Compound  Symmetry  Theory  Remark  Result
Mg$_{2}$N$_{2}$Zn  I4/mmm, no. 139  GGA-PBE  -  cell volume V 121.9 Å³; number of atoms in the cell 10
TiV4Mo  Cmmm  HSE  -  cell volume (12 atoms) 168.2 Å³
Ni$_{2}$O$_{7}$PbSn$_{2}$  I4/mmm, no. 139  GGA-PBEsol  not the ground state  unit cell volume (Z = 2) 285.2 Å³; volume per atom 11.88 Å³
GeNi  P6/mmm, no. 191  optPBE-vdW  -  volume of the conventional unit cell (Z = 3) 87.76 Å³; volume per atom 14.63 Å³
C$_{2}$Mn$_{6}$O  P4$_{2}$/mnm, no. 136  CHGNet 0.3.0 (machine-learned potential)  -  volume of the unit cell (Z = 2) 187.9 Å³
AuCuNi$_{2}$Sn$_{2}$  P$\bar{3}$m1, no. 164  GGA-PBE  -  conventional cell volume (6 atoms) 94.79 Å³; volume per atom 15.80 Å³
GeNO$_{2}$Sc  C2/m, no. 12  HSE  -  unit cell volume 232.4 Å³; number of atoms in the cell 20
Pb$_{2}$SSe$_{3}$Zn$_{2}$  P3m1, no. 156  PET-OMAD-S (machine-learned potential)  -  unit cell volume 223.8 Å³; number of atoms in the cell 8
AuInO  Cmme, no. 67  MACE-MPA-0 (machine-learned potential)  -  unit-cell volume (Z = 4) 258.8 Å³
D019 Ni$_{3}$Sn  -  HSE  -  cell volume 99.79 Å³; number of formula units Z 2
Co$_{5}$S$_{6}$Ti  P$\bar{3}$1m, no. 162  r²SCAN  -  cell volume V 154.8 Å³; number of atoms in the cell 12
PdPtSi$_{2}$  Pmn2$_{1}$, no. 31  r²SCAN  -  volume of the conventional unit cell 119.4 Å³; number of formula units Z 2
O$_{6}$Sn$_{2}$Ti  P$\bar{4}$2$_{1}$m, no. 113  r²SCAN  -  unit-cell volume (Z = 2) 207.5 Å³; volume per atom 11.53 Å³
Ba$_{5}$Sr$_{7}$  Pmm2, no. 25  r²SCAN  -  unit cell volume 739.6 Å³; number of atoms in the cell 12
chalcopyrite CuSe$_{2}$Tl  -  LDA  -  unit cell volume 387.6 Å³; number of atoms in the cell 16
Cs$_{7}$I$_{24}$NaPd$_{4}$  Cm, no. 8  HSEsol  -  volume of the unit cell 2884 Å³; number of formula units Z 2
CTi$_{2}$Zr  Cmmm, no. 65  GGA-PBEsol  -  unit-cell volume (8 atoms) 123.5 Å³
Br$_{5}$RbSn$_{2}$  I4/mcm, no. 140  r²SCAN  -  volume of the conventional unit cell 1079 Å³; number of atoms in the cell 32; volume per atom 33.72 Å³
BiInS  P3m1, no. 156  PET-OMAD-S (machine-learned potential)  -  cell volume (12 atoms) 299.9 Å³
C$_{3}$GeSi$_{4}$  P3m1, no. 156  rev-vdW-DF2  -  unit-cell volume 107.1 Å³; number of formula units Z 1
C$_{4}$GeSi$_{5}$  Cm, no. 8  PET-OMAD-S (machine-learned potential)  -  conventional cell volume (20 atoms) 238.3 Å³
Al$_{4}$Co$_{3}$Rh  Im$\bar{3}$m, no. 229  PET-OMat-S (machine-learned potential)  -  unit cell volume 194.4 Å³; number of formula units Z 2
H$_{15}$Zr$_{4}$  I$\bar{4}$3d, no. 220  r²SCAN  -  volume of the conventional unit cell 525.9 Å³; number of formula units Z 4
CdMgSe$_{2}$  Pmc2$_{1}$, no. 26  r2SCAN+rVV10  -  unit-cell volume 217.5 Å³; number of formula units Z 2